PW91 gives cubic Ag2YTm (Fm-3m) (remark: another spin order may be lower) a net moment per formula unit of 1.27 μB.
r2SCAN+U gives monoclinic V2TiO6 (Cm) a net moment per formula unit of 0.00 μB.
DFT (r2SCAN) gives rhombohedral TiPdF6 (R-3) a net moment per formula unit of 0.00 μB.
DFT (r2SCAN) gives trigonal Ba2OF2 (P-3m1) a net moment per formula unit of 0.00 μB.
DFT (r2SCAN) predicts that hexagonal AlGaMn4O7 (P6_3/mmc) has a net moment per formula unit of 0.00 μB.
DFT-PBE predicts that YW2B6 (Immm) has a net moment per formula unit of 0.00 μB.
DFT (r2SCAN) predicts that triclinic AgSc15O40Se8 (P1) (remark: the magnetic order is undecided) has a net moment per formula unit of 2.00 μB.
DFT (r2SCAN) gives Co2ZrIn (P63/mmc) a net moment per formula unit of 0.00 μB.
DFT (r2SCAN) gives hexagonal Cu3CaLi2 (P6/mmm) a net moment per formula unit of 0.00 μB.
DFT (r2SCAN) predicts that monoclinic SnPbBaO3 (P2_1/m) has a net moment per formula unit of 0.00 μB.
DFT (r2SCAN) gives monoclinic Zn2CoCs2O4 (C2/c) a net moment per formula unit of 0.00 μB.
DFT (r2SCAN) predicts that MgNiGe (Imma) has a net moment per formula unit of 0.00 μB.